Formula, Space group, Method, Remark, Result
VTiBr4F2, "P2/c, #13", r2SCAN+U+rVV10, the magnetic order is undecided, total magnetic moment per formula unit 3.00 μ_B
CrNaSi2O6, "C2/c, #15", r2SCANh, -, net moment per formula unit 3.0 μB
CrSr2O3H, "Immm, #71", r²SCAN, not the ground state, total magnetic moment per formula unit 3.00 μ_B
LaPtGeSi2, Imm2, r²SCAN, -, magnetic moment 0.00 μB/formula unit